glassy Al–Zr–O–N (39.9 at.% Al, 3.9 at.% Zr, 33.1 at.% O and 23 at.% N) by r2SCAN+rVV10 (remark: a learned potential made the glass) -> vibrational specific heat (harmonic, T = 100 K) 0.193 J/(g K), vibrational specific heat (harmonic, T = 150 K) 0.350 J/(g K), vibrational specific heat (harmonic, T = 200 K) 0.491 J/(g K), vibrational specific heat (harmonic, T = 250 K) 0.608 J/(g K), vibrational specific heat (harmonic, T = 300 K) 0.701 J/(g K), vibrational specific heat (harmonic, T = 400 K) 0.830 J/(g K)
cubic HfTi$_{3}$N$_{4}$ in Pm$\bar{3}$m, 300 K by r²SCAN (remark: metallic, and in good metals electrons carry most of the heat; the lattice part leaves out scattering by electrons, so may be too high) -> electronic heat conductivity λ$_{e}$ at 300 K by the Wiedemann–Franz–Lorenz law 34 W/m·K, phonon thermal conductivity 24 W/m·K, monoisotopic lattice thermal conductivity 26 W/m·K, lattice thermal conductivity of a polycrystal with 100 nm grains 12 W/m·K, lattice component of thermal diffusivity 7.7 mm²/s, C$_{V}$ per unit volume 3.12 MJ/(m³ K), heat-capacity-weighted anharmonic phonon linewidth as a percentage of frequency 1.6
orthorhombic Pb$_{4}$GaTaO$_{8}$ in Cmmm, at p = 2 GPa by PBEsol -> electron band mass 0.33 m0
monoclinic Na$_{3}$CeTh$_{2}$Te$_{6}$ in C2/m by r2SCAN+rVV10 -> d$_{NN}$(Na–Te) 3.17 Å, d$_{NN}$(Th–Te) 3.17 Å, d$_{NN}$(Ce–Te) 3.21 Å
cubic AuCdSb in F$\bar{4}$3m by r2SCAN + SOC (remark: The undoped crystal's own electrons and holes change the coefficient by 10 μV/K or more up to 10²¹ per cm³ at 300 K, up to 10²¹ at 600 K and up to 10²¹ at 900 K, and the second set's often at heavier doping and lower temperature too. Those values hang on the overlap, and on giving electrons and holes the same relaxation time. r2SCAN can close a real gap. HSE06 gives these bands no gap) -> undoped Seebeck coefficient at 300 K 2 uV/K, undoped Seebeck coefficient at 600 K 2 uV/K, undoped Seebeck coefficient at 900 K 2 uV/K
tetragonal Ti$_{3}$WCo$_{2}$ in P4/mmm by r2SCAN + SOC -> spin magnetisation 0.17 T
MgCu4Zn2 in I4/mmm by r²SCAN -> average volume per atom 13.5 Å3/atom
monoclinic CuMg(SeO$_{4}$)$_{2}$ in P2$_{1}$/c by r²SCAN -> specific heat c$_{v}$ at 298 K 0.575 J/(g K)
monoclinic C$_{14}$H$_{11}$BrO$_{2}$S in P2$_{1}$ by r2SCAN+rVV10 -> average volume per atom 10.4 Å3/atom
rhombohedral Rb$_{4}$CaF$_{6}$ in R$\bar{3}$c by r²SCAN -> electron DOS effective mass 0.54 m0, effective density of states for electrons at T = 300 K 1e+19 per cm³, energy difference between the first and second conduction bands 1.42 eV, hole eff. mass 42 m0, hole density-of-states effective mass 23 m0, 300 K effective density of valence-band states N$_{V}$ 2.7e+21 per cm³
orthorhombic copper germanium sulphide in Imm2, Cu$_{\mathrm{i}}$ by r2SCAN with HSE06 band edges -> transition level ε(1+/0) measured from the VBM 0.62 eV, transition level ε(1+/0) measured down from the CBM 0.02 eV
monoclinic KMoP$_{2}$O$_{7}$ in P2$_{1}$/c by r2SCAN+U -> net spin moment 0.00 μ_B/atom